According to r2SCAN, Mo3Fe2N (P4132) has a DOS at EF of 0.68 per eV per atom.

According to r2SCAN, RuCaB4 (#65) has a DOS at EF of 0.30 per eV per atom.

According to r2SCAN, CoY2 (#12) has a DOS at EF of 0.72 per eV per atom.

At the r2SCAN level, Zn4RhCa (#216) shows a DOS at EF of 0.61 per eV per atom.

At the r2SCAN level, LaZn11Ge (C2/m) shows a DOS at EF of 0.28 per eV per atom.

At the r2SCAN+U level, Sr6Mn3RuO14 (Amm2) shows a DOS at EF of 0.081 per eV per atom.

According to r2SCAN, Al3ZnRu2 (#123) has a DOS at EF of 0.24 per eV per atom.

According to r2SCAN+rVV10, Ca5Ag2N2 (C2/m) has a DOS at EF of 0.25 per eV per atom.

According to r2SCAN, Ga4Zn3IrLa2 (#115) has a DOS at EF of 0.49 per eV per atom.

According to r2SCAN, Pt2Hf2Mg (#127) has a DOS at EF of 0.63 per eV per atom.

At the r2SCAN level, GaIr3Y2Si4 (#115) shows a DOS at EF of 0.44 per eV per atom.

According to r2SCAN, Ga5Ir6Co (#71) has a DOS at EF of 0.15 per eV per atom.

At the r2SCAN level, Sn3AlIr2Ca2 (#8) shows a DOS at EF of 0.41 per eV per atom.

According to r2SCAN, Rh4IrAl5 (P4/mmm) has a DOS at EF of 0.22 per eV per atom.

At the r2SCAN level, GaAuLa2 (#123) shows a DOS at EF of 0.79 per eV per atom.

At the r2SCAN level, Zn2Ir2CoMnTa2 (#115) shows a DOS at EF of 0.30 per eV per atom.